Computed values

PET-MAD-S 1.6 (machine-learned potential) predicts that Ca$_2$TeCl$_2$ (space group P$\bar{3}$m1, no. 164) has a unit cell volume (Z = 1) of 141.7 Å³. rev-vdW-DF2 predicts that Na2In2GeS6 (space group Cc) has a unit cell volume (44 atoms) of 1118 Å³ and a volume per atom of 25.40 Å³. r2SCAN+rVV10 gives TlAs (space group P4/nmm) a unit cell volume of 100.1 Å³ and a number of formula units Z of 2. r2SCAN+rVV10 predicts that ZrGeTe (space group P4/nmm, no. 129) has a unit cell volume (Z = 2) of 137.0 Å³. DFT (PBEsol) predicts that BaB$_6$ (space group Pm$\bar{3}$m, no. 221) has a conventional cell volume (Z = 1) of 76.68 Å³. r2SCAN meta-GGA gives Sc$_2$ReB$_3$ (space group Cmcm, no. 63) a cell volume (24 atoms) of 276.5 Å³ and a volume per atom of 11.52 Å³. r2SCAN meta-GGA predicts that Ra2LaBiO6 (space group R-3) has a cell volume (hexagonal axes) of 528.3 Å³ and a number of atoms in the cell of 30. r2SCAN meta-GGA gives Y5IrPd2 (space group Pbam) a cell volume V (Z = 2) of 400.3 Å³. DFT (PBE) predicts that LuNi$_3$ (space group R$\bar{3}$m, no. 166) has a cell volume V (hexagonal axes) of 505.4 Å³ and a number of atoms in the cell of 36. r2SCAN meta-GGA predicts that Hg$_3$WO$_5$ (space group P3, no. 143) has a unit cell volume (Z = 1) of 152.8 Å³ and a volume per atom of 16.98 Å³. DFT (PBEsol) predicts that Ba$_2$AgAuIn (space group Pmmn, no. 59) has a volume of the unit cell (Z = 2) of 297.6 Å³. DFT (PBEsol) gives HfTaC$_2$ (space group P4/mmm, no. 123) a cell volume V (4 atoms) of 46.05 Å³. HSE06 hybrid DFT predicts that MgAgCd$_2$Te$_4$ (space group Ama2, no. 40) has a unit-cell volume of 1088 Å³ and a number of formula units Z of 4. HISS predicts that AuAlSeS (space group Cm) has a unit-cell volume (Z = 6) of 500.7 Å³. r2SCAN+U gives Ag1 F3 Mn1 (space group R3̄, no. 148) a cell volume (hexagonal axes) of 440.7 Å³ and a number of atoms in the cell of 30. r2SCAN+rVV10 gives C$_6$H$_{15}$F$_4$NS (space group P$\bar{1}$, no. 2) a conventional cell volume (Z = 2) of 439.0 Å³. r2SCAN meta-GGA predicts that Cd$_4$TeSe$_3$ (space group P$\bar{4}$3m, no. 215) has a unit cell volume of 243.0 Å³ and a number of formula units Z of 1. r2SCAN+rVV10 predicts that KCu$_4$P$_2$ (space group Cmmm, no. 65) has a unit cell volume of 237.4 Å³ and a number of formula units Z of 2. DFT (PBEsol) predicts that Al$_3$Ga$_2$N$_3$As$_2$ (space group C2, no. 5) has a unit cell volume of 294.1 Å³ and a number of formula units Z of 2. DFT (PBEsol) predicts that TaReMoP$_3$ (space group Cm, no. 8) has a volume of the unit cell of 172.8 Å³ and a number of atoms in the cell of 12. r2SCAN+U gives Fe4Ta2O9 (space group Cc) a cell volume of 678.0 Å³ and a number of atoms in the cell of 60. r2SCAN meta-GGA gives MgNb$_2$N$_3$ (space group P6$_3$/mcm, no. 193) a cell volume of 247.2 Å³ and a number of atoms in the cell of 24. r2SCAN+D4 gives β-CdP2 (space group P43212) a unit cell volume (24 atoms) of 553.7 Å³ and a volume per atom of 23.07 Å³. DFT-LDA gives Ag$_2$SrO$_2$ (space group P$\bar{3}$m1, no. 164) a unit cell volume (5 atoms) of 74.07 Å³.